Calculated properties

Q: What does r²SCAN give for Sc5AsSe4 in Immm?
A: The electrons per atom (filled shells, Sc 3d) is 1.9, the band centre from the Fermi level (filled shells, Sc 3d) is -3.31 eV, the electrons per atom (filled shells, As 4s) is 1.6, the band centre from the Fermi level (filled shells, As 4s) is -11.83 eV, the electrons per atom (filled shells, As 4p) is 4.1 and the band centre from the Fermi level (filled shells, As 4p) is -3.60 eV.

Q: What does r2SCAN+rVV10 give for Ge2S5 in P-1 (at 300 K)?
A: The cubic forces at classical thermal displacements percent of harmonic is 16, the four phonon percent of heat carrying phonons scattering is 8 and the tunnelling percent of conductivity is 14.

Q: What does r²SCAN give for RhPt3Sn in Cmcm?
A: The sizes of spin moments (with spin-orbit coupling, Rh) is 0.23 μB and the net spin moment (with spin-orbit coupling) is 0.41 μB per formula unit.

Q: What does r2SCAN+rVV10 give for Fr2(OH)Cl in P21/m?
A: The electron mass (normal to the bc plane) is 0.32 m_e, the electron mass (along b) is 0.33 m_e and the electron mass (along c) is 0.34 m_e.

Task: estimate the r²SCAN result for Ag3NbS2TeSe in Cm (+2% biaxial strain in the (001) plane, other dimensions held).
Answer: mean distance to the nearest neighbour 2.479 Å, shortest distance from Te to its first shell of neighbours 2.732 Å and longest distance from Te to its first shell of neighbours 2.780 Å

Task: estimate the HSEsol+SOC result for a CaLaPdAu(110) slab in F-43m (7.6 Å film).
Answer: theoretical band gap 0.0 eV

Q: What does r2SCAN+U give for Na4MnO4 in P-1?
A: The magnetisation is 0.29 T.

Q: What does r2SCAN+U+rVV10 shifted to the HSE06 gap give for CeFeI6 in P-31m?
A: The refractive index at 589 nm (across c) is 2.67 and the refractive index at 589 nm (along c) is 3.15.